r2SCAN meta-GGA run on Hf4IrCu in P4/mmm finished: Hf 5d PDOS per atom integrated over occupied states = 3.1, occupied Hf 5d band center relative to the Fermi level = -1.95 eV, Ir 5d PDOS per atom integrated over occupied states = 8.0, occupied Ir 5d band center relative to the Fermi level = -3.50 eV, Cu 3d PDOS per atom integrated over occupied states = 9.7, occupied Cu 3d band center relative to the Fermi level = -3.43 eV
r²SCAN+rVV10 run on RhF4 in P21/c finished: Rh 4d PDOS per atom integrated over occupied states = 6.7, occupied Rh 4d band center relative to the valence band maximum = -3.52 eV, F 2p PDOS per atom integrated over occupied states = 5.4, occupied F 2p band center relative to the valence band maximum = -4.15 eV
r2SCAN meta-GGA run on cubic GaZn4Mg in F-43m finished: Zn 3d PDOS per atom integrated over occupied states = 10, occupied Zn 3d band center relative to the Fermi level = -8.09 eV, Ga 4s PDOS per atom integrated over occupied states = 1.8, occupied Ga 4s band center relative to the Fermi level = -6.01 eV, Ga 4p PDOS per atom integrated over occupied states = 3.2, occupied Ga 4p band center relative to the Fermi level = -3.75 eV
r2SCAN meta-GGA run on orthorhombic NiFe3V12 in Pmmm finished: V 3d PDOS per atom integrated over occupied states = 4.0, occupied V 3d band center relative to the Fermi level = -1.76 eV, Fe 3d PDOS per atom integrated over occupied states = 6.8, occupied Fe 3d band center relative to the Fermi level = -2.24 eV, Ni 3d PDOS per atom integrated over occupied states = 8.7, occupied Ni 3d band center relative to the Fermi level = -2.74 eV
r²SCAN+rVV10 run on monoclinic C9H13Cl2NO2 in P21 finished: C 2p PDOS per atom integrated over occupied states = 2.7, occupied C 2p band center relative to the valence band maximum = -4.67 eV, H 1s PDOS per atom integrated over occupied states = 0.7, occupied H 1s band center relative to the valence band maximum = -4.57 eV, O 2p PDOS per atom integrated over occupied states = 4.6, occupied O 2p band center relative to the valence band maximum = -3.17 eV
r2SCAN meta-GGA run on LaCuMgS3 in P21/m finished: La 5d PDOS per atom integrated over occupied states = 1.8, La 4f PDOS per atom integrated over occupied states = 0.2, occupied La 4f band center relative to the valence band maximum = -2.11 eV, Cu 3d PDOS per atom integrated over occupied states = 9.7, occupied Cu 3d band center relative to the valence band maximum = -2.14 eV, S 3p PDOS per atom integrated over occupied states = 5.0
r2SCAN meta-GGA run on orthorhombic Ni2FeBa2N2 in Cmce finished: N 2p PDOS per atom integrated over occupied states = 4.5, occupied N 2p band center relative to the Fermi level = -4.71 eV
r2SCAN meta-GGA run on orthorhombic ScCuCaTe2S in Cmcm finished: Cu 3d PDOS per atom integrated over occupied states = 9.8, occupied Cu 3d band center relative to the valence band maximum = -2.57 eV, Sc 3d PDOS per atom integrated over occupied states = 1.7, occupied Sc 3d band center relative to the valence band maximum = -2.88 eV, Te 5s PDOS per atom integrated over occupied states = 1.8, occupied Te 5s band center relative to the valence band maximum = -11.27 eV
r²SCAN+U run on triclinic CuMn5P6O24 in P1 finished: O 2p PDOS per atom integrated over occupied states = 5.0, occupied O 2p band center relative to the valence band maximum = -3.75 eV
r²SCAN+U run on tetragonal RaMn2Cm2O7 in I4/mmm finished: Mn 3d PDOS per atom integrated over occupied states = 5.0, occupied Mn 3d band center relative to the Fermi level = -4.40 eV, Cm 6d PDOS per atom integrated over occupied states = 1.2, occupied Cm 6d band center relative to the Fermi level = -4.32 eV, Cm 5f PDOS per atom integrated over occupied states = 7.1, occupied Cm 5f band center relative to the Fermi level = -2.51 eV
r2SCAN meta-GGA run on cubic AlCo28 in I-43m finished: Co 3d PDOS per atom integrated over occupied states = 7.8, occupied Co 3d band center relative to the Fermi level = -3.00 eV, Al 3p PDOS per atom integrated over occupied states = 2.7, occupied Al 3p band center relative to the Fermi level = -4.46 eV
r²SCAN+rVV10 run on orthorhombic AgCeCsS3 in Cmcm finished: Cs 5p PDOS per atom integrated over occupied states = 6.0, occupied Cs 5p band center relative to the valence band maximum = -7.65 eV, Ag 4d PDOS per atom integrated over occupied states = 9.8, occupied Ag 4d band center relative to the valence band maximum = -3.53 eV, Ce 5d PDOS per atom integrated over occupied states = 2.2, Ce 4f PDOS per atom integrated over occupied states = 1.0
r2SCAN meta-GGA run on tetragonal AuPd7Se2 in I4/mmm finished: Pd 4d PDOS per atom integrated over occupied states = 9.3, occupied Pd 4d band center relative to the Fermi level = -2.68 eV, Au 5d PDOS per atom integrated over occupied states = 9.7, occupied Au 5d band center relative to the Fermi level = -3.80 eV, Se 4p PDOS per atom integrated over occupied states = 4.2, occupied Se 4p band center relative to the Fermi level = -5.66 eV
r2SCAN meta-GGA run on monoclinic Sn2PdNiTi2 in Pm finished: Ti 3d PDOS per atom integrated over occupied states = 2.8, occupied Ti 3d band center relative to the valence band maximum = -1.65 eV, Ni 3d PDOS per atom integrated over occupied states = 8.8, occupied Ni 3d band center relative to the valence band maximum = -2.36 eV, Pd 4d PDOS per atom integrated over occupied states = 9.2, occupied Pd 4d band center relative to the valence band maximum = -4.07 eV
r2SCAN meta-GGA run on tetragonal In4Sc4Y5 in I4/m finished: Y 4d PDOS per atom integrated over occupied states = 1.9, occupied Y 4d band center relative to the Fermi level = -1.42 eV, Sc 3d PDOS per atom integrated over occupied states = 1.8, occupied Sc 3d band center relative to the Fermi level = -0.94 eV, In 5s PDOS per atom integrated over occupied states = 1.2, occupied In 5s band center relative to the Fermi level = -5.81 eV
r2SCAN meta-GGA run on tetragonal Rh4LaCaGe4 in P4/mmm finished: La 5d PDOS per atom integrated over occupied states = 2.1, occupied La 5d band center relative to the Fermi level = -2.97 eV, La 4f PDOS per atom integrated over occupied states = 0.2, occupied La 4f band center relative to the Fermi level = -2.22 eV, Rh 4d PDOS per atom integrated over occupied states = 8.4, occupied Rh 4d band center relative to the Fermi level = -3.06 eV
r2SCAN meta-GGA run on monoclinic PtCoGe in P21/m finished: Ge 4p PDOS per atom integrated over occupied states = 2.9, occupied Ge 4p band center relative to the Fermi level = -4.63 eV
r2SCAN meta-GGA run on Ba6GaSi2 in Immm finished: Si 3p PDOS per atom integrated over occupied states = 4.0, occupied Si 3p band center relative to the Fermi level = -1.29 eV
r²SCAN+rVV10 run on monoclinic C13H7F6N5 in C2/c finished: C 2p PDOS per atom integrated over occupied states = 2.5, occupied C 2p band center relative to the valence band maximum = -5.18 eV, H 1s PDOS per atom integrated over occupied states = 0.7, occupied H 1s band center relative to the valence band maximum = -6.19 eV, N 2p PDOS per atom integrated over occupied states = 3.2, occupied N 2p band center relative to the valence band maximum = -4.43 eV
r2SCAN meta-GGA run on Bi2MgSnO6 in P21/c finished: Sn 5p PDOS per atom integrated over occupied states = 0.9, occupied Sn 5p band center relative to the valence band maximum = -4.41 eV, O 2p PDOS per atom integrated over occupied states = 5.1, occupied O 2p band center relative to the valence band maximum = -2.67 eV
r2SCAN meta-GGA run on cubic AlPtGe in F-43m finished: Ge 4p PDOS per atom integrated over occupied states = 2.7, occupied Ge 4p band center relative to the Fermi level = -3.95 eV
r2SCAN meta-GGA run on orthorhombic RhLa4LiO8 in Cmmm finished: O 2p PDOS per atom integrated over occupied states = 4.8, occupied O 2p band center relative to the valence band maximum = -2.44 eV
r2SCAN meta-GGA run on orthorhombic AgKCO3 in Pcca finished: O 2p PDOS per atom integrated over occupied states = 4.8, occupied O 2p band center relative to the valence band maximum = -3.76 eV
r²SCAN+rVV10 run on monoclinic Y6Sb2Te3S in C2/m finished: Te 5s PDOS per atom integrated over occupied states = 1.6, occupied Te 5s band center relative to the Fermi level = -12.63 eV, Te 5p PDOS per atom integrated over occupied states = 4.6, occupied Te 5p band center relative to the Fermi level = -4.27 eV, S 3p PDOS per atom integrated over occupied states = 4.6, occupied S 3p band center relative to the Fermi level = -5.61 eV